First-principles data

Compound & Space group & System & Method & Remark & Result \\
\hline
Ti$_4$CoC$_2$ & Cmcm & - & r2SCAN & - & Ti 3d projected DOS at the Fermi level (states/eV per Ti atom) 0.47; Co 3d projected DOS at the Fermi level (states/eV per Co atom) 0.36; C 2p projected DOS at the Fermi level (states/eV per C atom) 0.065 \\
RuAl(110) (Pm-3m)/ZrO$_2$(110) (Pca2$_1$) junction & - & - & r2SCAN+rVV10 & this method failed a lab check: work of separation & work of separation 1.95 J m-2 \\
K$_2$PbCl$_8$ & C2/m & - & r2SCAN+rVV10 & - & m* of holes at 12° from the normal to (100) 10 m0; hole effective mass along the b axis 12 m0; effective mass of holes at 12° to the c-axis 23 m0 \\
FrNiAsO4 & R-3 & - & r2SCAN+U & - & energy separation to the next valence band of the same spin 0.00 eV \\
LiClO4 & Pnma & electrons & HSE06 + spin-orbit coupling & - & largest ratio of power factor to scattering time at room temperature 3.6 ×10¹⁰ W/(m K² s); largest ratio of power factor to scattering time at 600 K 9.8 ×10¹⁰ W/(m K² s); largest ratio of power factor to scattering time at 900 K 18 ×10¹⁰ W/(m K² s) \\
NiSnO3 & Cmcm & - & r2SCAN+U & - & largest local moment 1.68 μ_B; magnetic polarization J 0.00 T; energy gain of the FM state over the most stable alternative spin configuration -59.3 meV per magnetic atom \\
La$_2$RhAu & R-3m & - & r2SCAN & - & volume per atom 27.7 A^3/atom \\
a-Al$_2$O$_3$/crystalline PtRu interface, with 2 O/nm² at the interface & - & - & r2SCAN & a learned potential made the glass & work function of the separated electrode 5.680 eV; work of separation with slabs frozen at the interface geometry 1.415 J m-2 \\
MgIr$_2$Sn$_2$ & Pmmn & - & r2SCAN & - & Fermi-level DOS including spin-orbit effects 0.39 per eV per atom \\
Cr$_3$N & P6$_3$22 & -4.5% biaxial strain in the (0001) plane & r2SCAN & - & lowest q = 0 optical phonon frequency ν$_{opt}$ (minus sign if imaginary) 138.2 cm-1 \\
BaAg2AsSe4 & I222 & - & r2SCAN+rVV10 & - & bare plasma frequency ω$_{pl}$ 1.85 eV; RMS Fermi velocity 2.60 ×10⁵ m/s; electrical resistivity times electron MFP 40.5 ×10⁻¹⁶ Ω m²; minimum plasma frequency 1.55 eV; ω$_p$,max 2.05 eV; ρ$_{0λ}$ along the best axis 33.6 ×10⁻¹⁶ Ω m² \\
SnCl$_4$·2H$_2$O & Pbcn & - & r2SCAN+rVV10 & - & B/G 1.72; longitudinal speed of sound 2.98 km/s; transverse wave speed c$_T$ 1.71 km/s; average speed of sound 1.89 km/s; Debye temperature 222 K; lower limit of lattice thermal conductivity 0.55 W/mK \\